Computed values

r²SCAN run on HfTiCoRh [F-43m] finished: net moment per formula unit = 1.74 μB
r²SCAN run on ErCo2Ge2 [I4/mmm] (remark: another spin order may be lower) finished: magnetic moment = 2.61 μB/formula unit
r²SCAN run on YThH6 [Pm-3] finished: total magnetic moment = 0.00 μB/formula unit
r2SCAN+rVV10 run on Cu4Sn2I [R-3m] finished: magnetic moment = 0.00 μB per formula unit
PBE run on Fe3Ni3AlSb [Amm2] (remark: another spin order may be lower) finished: total magnetic moment = 6.37 μB/formula unit
r2SCAN+rVV10 run on Y3ScCu4Ge2Si2 [Cmc21] finished: net magnetic moment per formula unit = 0.00 μB
r²SCAN run on LiW2BO8 [P2] finished: net moment = 0.00 μB/formula unit
PBEsol run on KLa2MnO5 [Immm] (remark: another spin order may be lower) finished: total magnetic moment per formula unit = 4.00 μB
HSE06 run on Na2LiNi3O6 [P-1] (remark: other calculations of this phase find no net moment) finished: magnetic moment = 3.0 μB per formula unit
r²SCAN run on CdPo [F-43m] finished: net magnetic moment = 0.00 μB/formula unit
r²SCAN run on LiMgScNb6O11 [P21/m] finished: magnetic moment = 0.00 μB per formula unit
PBE+U run on Rb4NaFeO4 [Pmmn] (remark: another spin order may be lower) finished: magnetic moment = 5.0 μB/formula unit
r²SCAN run on K2CuAuBr6 [P21/c] finished: total magnetic moment = 0.00 μB/formula unit
r²SCAN run on NaW2O6 [P4/mmm] finished: net moment per formula unit = 0.00 μB
r²SCAN run on antiperovskite Lu3AlC [Pm-3m] finished: magnetic moment per formula unit = 0.00 μB
r²SCAN run on BaLa2Mn2O7 [Cmcm] (remark: another spin order may be lower) finished: total spin moment = 8.00 μB per formula unit